Formula; Symmetry; Theory; Result
3R-TaS2; R3m; r²SCAN+rVV10; "barrier to sliding 1.48 meV/Å²; barrier to sliding, at the harder gap if there are two 1.48 meV/Å²"
monoclinic gallium telluride; -; r²SCAN+D4; barrier to sliding 1.31 meV/Å²
1T-HfTe2; P-3m1; r²SCAN+D4; "barrier to sliding 2.29 meV/Å²; barrier to sliding, at the harder gap if there are two 2.29 meV/Å²"